orthorhombic AgSb5O13 (Cmcm, no. 63) by r2SCAN meta-GGA -> gap slope with pressure 6.9 meV/GPa, computed gap slope with log volume -0.93 eV, computed least direct gap slope with log volume -1.01 eV, hydrostatic bulk modulus 134 GPa
Mn12O7F17 (P1) by r2SCAN+U -> gap slope with pressure 14.4 meV/GPa, computed gap slope with log volume -1.44 eV, computed least direct gap slope with log volume -1.34 eV, log moment slope with log volume 0.12, hydrostatic bulk modulus 100 GPa
ScHfV2O6 (P1) by r2SCAN+U -> gap slope with pressure -7.2 meV/GPa, computed gap slope with log volume 1.36 eV, computed least direct gap slope with log volume 1.34 eV, log moment slope with log volume 0.22, hydrostatic bulk modulus 189 GPa
Fe15O16 (P1) by r2SCAN+U -> gap slope with pressure -15.4 meV/GPa, computed gap slope with log volume 2.33 eV, computed least direct gap slope with log volume 2.29 eV, log moment slope with log volume 0.11, hydrostatic bulk modulus 151 GPa
rhombohedral NiMoF6 (R-3, no. 148) by r2SCAN+U -> gap slope with pressure -10.0 meV/GPa, computed gap slope with log volume 0.27 eV, computed least direct gap slope with log volume 0.07 eV, log moment slope with log volume 0.03, hydrostatic bulk modulus 26.5 GPa
VRhP (Pnma) by r2SCAN meta-GGA -> gap slope with pressure -1.3 meV/GPa, computed gap slope with log volume 0.27 eV, log moment slope with log volume 1.87, hydrostatic bulk modulus 200 GPa
HgCd3Te4 (I-42m) by r2SCAN+rVV10 -> gap slope with pressure 68.7 meV/GPa, computed gap slope with log volume -2.94 eV, computed least direct gap slope with log volume -2.94 eV, hydrostatic bulk modulus 42.9 GPa
hexagonal CsTbS2 (P6_3/mmc, no. 194) by r2SCAN+rVV10 (remark: 4f levels left out) -> gap slope with pressure -38.1 meV/GPa, computed gap slope with log volume 1.81 eV, computed least direct gap slope with log volume 2.17 eV, hydrostatic bulk modulus 47.5 GPa
monoclinic Ca2HoTaO6 (P2_1/c, no. 14) by r2SCAN meta-GGA (remark: 4f levels left out) -> gap slope with pressure 11.5 meV/GPa, computed gap slope with log volume -1.79 eV, computed least direct gap slope with log volume -1.59 eV, hydrostatic bulk modulus 157 GPa
monoclinic Mg2TaN3 (C2/c, no. 15) by r2SCAN meta-GGA -> gap slope with pressure -6.0 meV/GPa, computed gap slope with log volume 0.95 eV, computed least direct gap slope with log volume 0.21 eV, hydrostatic bulk modulus 157 GPa
triclinic NiV3O8 (P1, no. 1) by r2SCAN+U -> gap slope with pressure -30.4 meV/GPa, computed gap slope with log volume 4.52 eV, computed least direct gap slope with log volume 3.70 eV, log moment slope with log volume 0.05, hydrostatic bulk modulus 148 GPa
monoclinic CuMgF5 (C2/c, no. 15) by r2SCAN meta-GGA -> gap slope with pressure 13.0 meV/GPa, computed gap slope with log volume -1.16 eV, log moment slope with log volume -0.03, hydrostatic bulk modulus 89.0 GPa